Simulation summary

non-crystalline aluminum bismuth oxide (Al0.5Bi0.5O1.5) was studied in r2SCAN+rVV10 (remark: a learned potential made the glass; this method failed its lab check; its conductivities tend to be low), where its harmonic (Allen-Feldman) thermal conductivity at 600 K equals 0.699 W m-1 K-1.
TlHgInCl2 (P21/m) was studied in r2SCAN+rVV10, where its effective mass of electrons equals 0.59 m_0.
Within r²SCAN, a neutral Pd vacancy defect in CaPd2Ag10 (Fmmm) (palladium-rich environment) is found to have a ΔE_f without atomic relaxation of 1.33 eV and a change in net magnetic moment of 0.0 μB.
Within r2SCAN+rVV10, InMoO3 (C2/m) is found to have a cell volume per atom of 15.8 Å³/atom.
Ag2Ga2GeO6 (C2/m) was studied in r²SCAN, where its EFG V_zz (Ag) equals -18.2 ×10²¹ V/m², its quadrupole asymmetry parameter for silver equals 0.03, its EFG V_zz (Ga) equals 4.14 ×10²¹ V/m², its quadrupole asymmetry parameter for gallium equals 0.31, its unsigned quadrupole coupling constant (QCC) of Ga equals 17.1 MHz and its highest nuclear quadrupole resonance frequency of gallium equals 8.69 MHz.
Ba2Ir2In (Immm) was studied in r²SCAN, where its EFG V_zz (Ba) equals -18.0 ×10²¹ V/m², its quadrupole asymmetry parameter for barium equals 0.35, its unsigned quadrupole coupling constant (QCC) of Ba equals 103 MHz, its highest nuclear quadrupole resonance frequency of barium equals 52.5 MHz, its EFG V_zz (In) equals 19.5 ×10²¹ V/m² and its quadrupole asymmetry parameter for indium equals 0.42.
Within r2SCAN with HSE06 band edges, Si(100) covered by PtAl2 (remark: this method failed its lab check) is found to have an n-type Schottky barrier of 0.65 eV and a p-type Schottky barrier of 0.47 eV.
Within r2SCAN+U, CaCo2Si4O12 (C2) is found to have an electron mass 8° off the c-axis of 15 m_0, an effective mass of electrons along the crystallographic b axis of 20 m_0 and an electron eff. mass (8° off the (100) normal) of 20 m_0.
BeSiAsP (Cc) was studied in r²SCAN (remark: signs depend on the cell's orientation), where its linear electro-optic coefficient r23 equals -0.82 pm/V, its linear electro-optic coefficient r13 equals 0.81 pm/V, its linear electro-optic coefficient r42 equals -0.77 pm/V, its linear electro-optic coefficient r51 equals 0.76 pm/V, its linear electro-optic coefficient r11 equals -0.33 pm/V and its linear electro-optic coefficient r53 equals 0.16 pm/V.
Within r²SCAN, IrRu5 (Cmmm) (under an applied pressure of 6 GPa) is found to have a longest Ru bond length in the first coordination shell of 2.679 Å and a ΔV/V_0 of -1.669 %.
Nb7Ir (R-3m) was studied in optPBE-vdW, where its near-Fermi-level density of states (DOS, window half-width ≈ 0.4 eV) equals 0.848 states/eV per atom.
Within r2SCAN+rVV10, Tb2Te3 (Fddd) is found to have a m*_DOS (electrons) of 0.88 m_0, a conduction-band effective DOS at 300 K of 2.1e+19 cm⁻³, a CB1–CB2 separation of 0.00 eV, a m_h of 0.48 m_0, a hole density-of-states effective mass of 0.84 m_0 and a valence band effective density of states N_v at 300 K of 1.9e+19 cm⁻³.